Simulation summary

Rb₂NaMoCl₆ (space group Fm-3m, cubic)
functional: DFT-HSE06
calculated smallest direct band-gap energy E_g,dir: 3.64 eV

ZnCoFe₄O₈ (space group F-43m, cubic)
functional: r2SCAN+U
calculated smallest direct band-gap energy E_g,dir: 1.94 eV

Cs₃RbK₂F₆ (space group C2/m, monoclinic)
functional: DFT-r2SCAN
calculated smallest direct band-gap energy E_g,dir: 6.43 eV

C₁₈H₁₄N₄OS (space group P2₁, monoclinic)
functional: DFT-HSE06
calculated smallest direct band-gap energy E_g,dir: 3.45 eV
calculated fundamental gap including spin–orbit effects: 3.44 eV

Ca₃La₂N₄ (space group C2/m, monoclinic)
functional: DFT-HSE06
calculated smallest direct band-gap energy E_g,dir: 0.52 eV
calculated fundamental gap including spin–orbit effects: 0.39 eV
calculated E_g^dir (with SOC): 0.54 eV

Cs₃GaP₂ (space group P2₁/c, monoclinic)
functional: DFT-HSE06
calculated smallest direct band-gap energy E_g,dir: 1.82 eV
calculated fundamental gap including spin–orbit effects: 1.80 eV

half-Heusler TiPtSn (space group F-43m)
functional: DFT-PBE
calculated smallest direct band-gap energy E_g,dir: 1.45 eV

Ca2RuNbO6 (space group P21/m)
functional: DFT-HSE06
calculated smallest direct band-gap energy E_g,dir: 1.57 eV

Ag₃Sc₃HfSe₈ (space group R-3m, rhombohedral)
functional: DFT-HSE06
calculated smallest direct band-gap energy E_g,dir: 1.83 eV
calculated fundamental gap including spin–orbit effects: 1.57 eV
calculated E_g^dir (with SOC): 1.68 eV

V6O11 (space group P-1)
functional: r2SCAN+U+rVV10
calculated smallest direct band-gap energy E_g,dir: 0.43 eV

ThI₂Cl₂ (space group C2/m, monoclinic)
functional: DFT-HSE06
calculated smallest direct band-gap energy E_g,dir: 3.74 eV
calculated fundamental gap including spin–orbit effects: 3.47 eV
calculated E_g^dir (with SOC): 3.50 eV

RbLiSiH₆ (space group P312, trigonal)
functional: DFT-HSE06
calculated smallest direct band-gap energy E_g,dir: 3.30 eV
calculated fundamental gap including spin–orbit effects: 3.15 eV